Computed values

- TiMoRu2 [P4/mmm]: PBE volume of the unit cell (Z = 1) 58.81 Å³
- TiGe [Pnma]: PBEsol unit-cell volume 124.9 Å³, number of formula units Z 4
- Al2Ga2NP3 [P3m1]: GFN1-xTB (tight binding) volume of the conventional unit cell 157.9 Å³, number of formula units Z 1
- NaGe6 [Cmcm]: HSE06 cell volume V 626.1 Å³, number of atoms in the cell 28